First-principles data

Q: What does BEEF-vdW against the same mixture relaxed again give for WTa2C2 [Pnma] (compare: mixture)?
A: The ΔE vs. competing-phase mixture (BEEF-vdW) is 40 meV atom⁻¹.